At the r2SCAN meta-GGA level, Y3Mg3Ag2Ga in #189 shows an ε_2^inter(3 eV) of 7.2 and an ε_2^inter(5 eV) of 5.7. According to r2SCAN+rVV10, BaIrAs in P213 has an ε_2^inter(3 eV) of 12 and an ε_2^inter(5 eV) of 5.4. According to r2SCAN meta-GGA, LaMg9Al2 in I41/amd has an ε_2^inter(3 eV) of 10 and an ε_2^inter(5 eV) of 1.8. At the r2SCAN meta-GGA level, HfTiMoCu in F-43m shows an ε_2^inter(0.5 eV) of 50, an ε_2^inter(0.75 eV) of 71, an ε_2^inter(1 eV) of 61, an ε_2^inter(1.25 eV) of 37, an ε_2^inter(1.5 eV) of 34 and an ε_2^inter(2 eV) of 24. At the r2SCAN meta-GGA level, VCoRhZn in #99 shows an ε_2^inter(0.5 eV) of 45, an ε_2^inter(0.75 eV) of 34, an ε_2^inter(1 eV) of 35, an ε_2^inter(1.25 eV) of 36, an ε_2^inter(1.5 eV) of 29 and an ε_2^inter(2 eV) of 31. At the r2SCAN meta-GGA level, Ti2CrNi9 in P4/mmm shows an ε_2^inter(3 eV) of 22 and an ε_2^inter(5 eV) of 7.9. At the r2SCAN meta-GGA level, half-Heusler MnPtSn in #216 shows an ε_2^inter(3 eV) of 9.9 and an ε_2^inter(5 eV) of 6.5. At the r2SCAN meta-GGA level, FePdAl2 in #123 shows an ε_2^inter(0.5 eV) of 31, an ε_2^inter(0.75 eV) of 22, an ε_2^inter(1 eV) of 21, an ε_2^inter(1.25 eV) of 18, an ε_2^inter(1.5 eV) of 17 and an ε_2^inter(2 eV) of 20.